DFT results

[r²SCAN] ZrRu2Ge (space group Fm-3m, cubic): cell volume (Z = 4) = 243.5 Å³
[r2SCAN0] Zr5AuBa24O36 (space group P-1, triclinic): cell volume (66 atoms) = 1195 Å³
[HSE12s] RhAl2 (space group Pmmm, orthorhombic): cell volume = 83.45 Å³, number of atoms in the cell = 6
[MACE-MPA-0 (machine-learned potential)] AuSr2As (space group R3m, rhombohedral): cell volume (hexagonal axes) = 397.2 Å³, number of formula units Z = 3, volume per atom = 33.10 Å³
[PET-MAD-S 1.6 (machine-learned potential)] TaHf2Si2Ge (space group Cmmm, orthorhombic): cell volume = 205.6 Å³, number of atoms in the cell = 12
[r²SCAN] WLa2O6 (space group I41/acd, tetragonal): cell volume (Z = 8) = 1082 Å³, volume per atom = 15.03 Å³
[GGA-PBEsol] Pt3Au4 (space group Imm2, orthorhombic): cell volume (Z = 2) = 225.3 Å³
[SevenNet-l3i5 (machine-learned potential)] InFe2Sb (space group P-6m2, hexagonal): cell volume (Z = 3) = 219.7 Å³, volume per atom = 18.31 Å³